{"compound": "TlReO4", "space_group": "I41/amd", "method": "r2SCAN", "density [g/cm³]": 6.02, "energy above competing phases [meV/atom]": 32, "cohesive energy [eV/atom]": 5.08, "observed": "TlReO4 (phase not stated): density 6.89 g/cm³"}
{"compound": "trigonal MnGdRbF6", "space_group": "P-3", "method": "PBE", "largest atomic moment [μB]": 6.85, "magnetisation [T]": 0.00, "lead of parallel spins over the best other order [meV per magnetic atom]": -6}